Simulation summary

## LaIrZnSnSi (P4/nmm), (101) surface
DFT-r2SCAN results
electron work function: 3.10 eV

## tetragonal La-Sn compound La4Sn(121) surface (I4/m)
r²SCAN+rVV10 results
electron work function: 3.22 eV

## monoclinic thorium phosphide (ThP2) (P2_1/m), (110) slab
r²SCAN+rVV10 results
electron work function: 3.38 eV

## hexagonal strontium copper silicide (SrCuSi) (P6_3/mmc), (0001) slab
r²SCAN+rVV10 results
electron work function: 1.88 eV

## monoclinic ruthenium nickel silicide (RuNiSi2) (P2_1), (001) slab, 13.7 Å thick film
DFT (LDA) results
electron work function: 4.70 eV

## TaNbW2S8, sheet
WC results
electron work function: 5.91 eV

## orthorhombic dysprosium nickel germanide (DyNiGe2) (Cmcm), (001) slab, without spin polarization
DFT-r2SCAN results
electron work function: 4.14 eV

## B32 LiZn(111) surface, 17.8 Å thick film
revPBE results
electron work function: 2.18 eV